SnCd3S2TeSe (space group Pmm2) was studied in r²SCAN, where its unit cell volume (Z = 1) equals 190.9 Å³.